Simulation summary

Q: What does DFT (r2SCAN) give for Sr12Au5In [Immm]?
A: The Fermi-level DOS projected onto Sr 4d orbitals (per eV per Sr atom) is 0.74, the Fermi-level DOS projected onto Au 5d orbitals (per eV per Au atom) is 0.034, the Fermi-level DOS projected onto In 5s orbitals (per eV per In atom) is 0.008 and the Fermi-level DOS projected onto In 5p orbitals (per eV per In atom) is 1.32.

Task: estimate the DFT (LDA) result for ScSiTe3 [P-31m] (remark: doubtful: it includes the strain energy of another functional's geometry).
Answer: enthalpy of formation -0.7 eV atom⁻¹